[SevenNet-0 (machine-learned potential)] L12 CrPd3 (Pm-3m), +4.5% shear strain between [110] and [001] (remark: not the ground state): elastic strain energy = 7.475 meV atom⁻¹, stress in shear = 3.509 GPa
[r2SCAN+U] Mn2BaO4 (P21/m), calculated at 600 K: wavenumber below which vibrational modes carry 50% of the heat current = 120 1/cm, wavenumber below which vibrational modes carry 90% of the heat current = 418 1/cm
[SevenNet-0 (machine-learned potential)] Na2ZnO2 (R-3m), on the lattice of Na2NiO2: min. optical phonon freq. at Γ (imag. as negative) = 78.19 1/cm
[r2SCAN meta-GGA] MgAg2SiS4 (I-42m): Debye temperature ΘD from the average sound velocity = 262.6 K
[r2SCAN+rVV10] BiPd2Ba (Pmmn): shear modulus μ = 15.6 GPa, elastic modulus (E) = 42.3 GPa, lateral contraction ratio ν = 0.36, ρ = 8.84 g/cm3, modulus of hydrostatic compression = 48.2 GPa, A^U = 1.4
[r2SCAN+rVV10 shifted to the HSE06 gap] ZnBa2Te2F2 (P-4m2): refractive index perpendicular to the c axis at 589 nm = 2.54, c-axis refractive index at 589 nm = 2.37
[r2SCAN meta-GGA] L12 Cu3Pt, calculated at 600 K: median free path ℓ of the phonons that carry heat = 5.9 nm, median vg (heat carriers) = 2.3 km s⁻¹, τ_median of heat-conducting phonons = 2.4 ps
[r2SCAN+rVV10] ordered SnTe0.5Se0.375S0.125 (R-3m): B/G = 1.62, speed of longitudinal sound waves = 3.89 km s⁻¹, shear sound velocity = 2.26 km s⁻¹, mean acoustic wave velocity = 2.51 km s⁻¹, Debye temperature (ΘD) = 244 K, lower limit of lattice thermal conductivity = 0.50 W/mK
[GW (G₀W₀@r2SCAN)] TiZr2GeO8 (C222): calculated Eg (direct) = 4.862 eV
[TM] VTa2O6 (010) surface (C2/m), d_slab = 3.7 Å (remark: doubtful: the gap is so narrow that the bands may be crossed or inverted): calculated energy gap = 0.07 eV
[r2SCAN+D3(BJ)] Y2H2SeS3 (Pm) (remark: doubtful: the cell may not be fully relaxed; without LO-TO splitting): highest optical phonon frequency at Γ = 2642 1/cm
[HSEsol] hcp Hf (P63/mmc), +1% (10-10) biaxial strain, out-of-plane dimension fixed: min. optical phonon freq. at Γ (imag. as negative) = 49.38 1/cm
[HSE06 + spin-orbit coupling] baddeleyite-type NbON (P21/c), free holes: S at carrier concentration 1e+18 cm⁻³ and T = 600 K = 752 uV/K, S at carrier concentration 1e+19 cm⁻³ and T = 600 K = 554 uV/K, S at carrier concentration 1e+20 cm⁻³ and T = 600 K = 358 uV/K, S at carrier concentration 1e+21 cm⁻³ and T = 600 K = 184 uV/K
[r2SCAN+rVV10] C9H10ClFO2S (P-1): Bader volume averaged over C sites = 9.6 Å^3, Bader volume averaged over H sites = 5.8 Å^3, Bader volume averaged over O sites = 17.2 Å^3, Bader volume averaged over S sites = 16.4 Å^3, Bader volume averaged over Cl sites = 29.0 Å^3, Bader volume averaged over F sites = 16.5 Å^3
[r2SCAN+rVV10 with HSE06 band edges] BiInO3(110) (Pna21) on NdB3O6(10-1) (C2/c) (remark: 4f levels left out): VBM of BiInO3 relative to NdB3O6 = 0.960 eV, CBM of BiInO3 relative to NdB3O6 = -2.65 eV
[r2SCAN meta-GGA] Mg3Rb4H10 (I4/mmm): mh (∥ ab) = 0.84 m0